Calculated properties

barium zinc chromium oxide (BaZnCr₂O₈) (R3̄), for T = 600 K | DFT-r2SCAN | ω at 50% κph accumulation (100 nm grains) 53 1/cm | ω at 90% κph accumulation (100 nm grains) 210 1/cm
half-Heusler ThPtSn, for T = 600 K | DFT-r2SCAN | ω at 50% κph accumulation (100 nm grains) 61 1/cm | ω at 90% κph accumulation (100 nm grains) 132 1/cm
silver gallium chromium sulfide (AgGaCr₄S₈) (F4̄3m), for T = 600 K | DFT-r2SCAN | ω at 50% κph accumulation (100 nm grains) 60 1/cm | ω at 90% κph accumulation (100 nm grains) 173 1/cm
Sr3LaMn2W2O12 (P1), at 600 K | r²SCAN+U | ω at 50% κph accumulation (100 nm grains) 56 1/cm | ω at 90% κph accumulation (100 nm grains) 170 1/cm
lanthanum yttrium vanadium oxide (La₃YV₄O₁₆) (C222), for T = 300 K | DFT-r2SCAN | ω at 50% κph accumulation (100 nm grains) 65 1/cm | ω at 90% κph accumulation (100 nm grains) 174 1/cm
magnesium tin oxide (Mg₂Sn₃O₈) (C2/m), for T = 600 K | DFT-r2SCAN | ω at 50% κph accumulation (100 nm grains) 81 1/cm | ω at 90% κph accumulation (100 nm grains) 244 1/cm
Zr₄O₅N₂ (I4cm), for T = 600 K | DFT-r2SCAN | ω at 50% κph accumulation (100 nm grains) 72 1/cm | ω at 90% κph accumulation (100 nm grains) 243 1/cm
CuGa₃As₂Te₂ (P4̄m2), for T = 600 K | r²SCAN+rVV10 | ω at 50% κph accumulation (100 nm grains) 59 1/cm | ω at 90% κph accumulation (100 nm grains) 113 1/cm
barium iron oxide (Ba₂Fe₃O₈) (P1̄), for T = 300 K | r²SCAN+U | ω at 50% κph accumulation (100 nm grains) 62 1/cm | ω at 90% κph accumulation (100 nm grains) 404 1/cm
barium silver mercury oxide (BaAg₂Hg₂O₄) (P4/nbm), for T = 300 K | DFT-r2SCAN | ω at 50% κph accumulation (100 nm grains) 36 1/cm | ω at 90% κph accumulation (100 nm grains) 203 1/cm
cesium vanadium oxide (CsVO₃) (Pbcm), for T = 300 K | DFT-r2SCAN | ω at 90% κph accumulation (100 nm grains) 791 1/cm
Ca3Al3NbSi2O14 (P321), at 300 K | DFT-r2SCAN | ω at 50% κph accumulation (100 nm grains) 130 1/cm | ω at 90% κph accumulation (100 nm grains) 479 1/cm
SrPd(PO₄)₂ (C2/c), for T = 300 K | DFT-r2SCAN | ω at 50% κph accumulation (100 nm grains) 73 1/cm | ω at 90% κph accumulation (100 nm grains) 315 1/cm
NiTeO₄ (P2₁/c), for T = 300 K | r²SCAN+U | ω at 50% κph accumulation (100 nm grains) 114 1/cm | ω at 90% κph accumulation (100 nm grains) 229 1/cm
CaZnOS (Cmc2₁), for T = 600 K | DFT-r2SCAN | ω at 50% κph accumulation (100 nm grains) 76 1/cm | ω at 90% κph accumulation (100 nm grains) 199 1/cm
BaMn2O(PO4)2 (C2), at 600 K | r²SCAN+U | ω at 50% κph accumulation (100 nm grains) 61 1/cm | ω at 90% κph accumulation (100 nm grains) 198 1/cm